Simulation summary

Task: estimate the DFT (PBEsol) result for rhombohedral Sn5Ge4Pb (R3m).
Answer: unit-cell volume (hexagonal axes) 914.8 Å³ and number of formula units Z 3

Task: estimate the MACE-MPA-0+D3(BJ) (machine-learned potential) result for monoclinic InGa2Sb3 (Cm).
Answer: unit cell volume (12 atoms) 367.0 Å³ and volume per atom 30.58 Å³

Task: estimate the HSE06 hybrid DFT result for Y2O3 (P63/mmc).
Answer: volume of the conventional unit cell 151.4 Å³ and number of atoms in the cell 10

Task: estimate the PET-OMat-S (machine-learned potential) result for orthorhombic Cd2NbC2 (Imm2).
Answer: unit cell volume (10 atoms) 190.1 Å³

Q: What does HISS give for tetragonal SrLiBi (I41md)?
A: The unit cell volume is 364.3 Å³ and the number of formula units Z is 4.

Q: What does SevenNet-l3i5 (machine-learned potential) give for SiO2 (I4/mmm)?
A: The cell volume is 427.9 Å³ and the number of atoms in the cell is 24.

Task: estimate the PET-OMat-S (machine-learned potential) result for HfZr2NbO8 (P-4m2).
Answer: cell volume (Z = 1) 135.8 Å³

Task: estimate the DFT (PBEsol) result for orthorhombic HfTi3Ni2Si4 (Amm2).
Answer: unit cell volume 280.2 Å³ and number of atoms in the cell 20

Q: What does DFT (PBE) give for rutile HfO2 (P42/mnm)?
A: The volume of the conventional unit cell is 76.83 Å³ and the number of atoms in the cell is 6.

Q: What does r2SCAN meta-GGA give for tetragonal ordered Hf0.75Ti0.25O2 (I-42m)?
A: The cell volume V is 261.4 Å³ and the number of atoms in the cell is 24.

Task: estimate the vdW-DF2 result for Cu2ZnGeTe4 (I-4).
Answer: cell volume V 497.7 Å³ and number of atoms in the cell 16

Q: What does DFT (PBEsol) give for tetragonal Zr2CuZn (P4/mmm)?
A: The unit cell volume (Z = 1) is 69.16 Å³.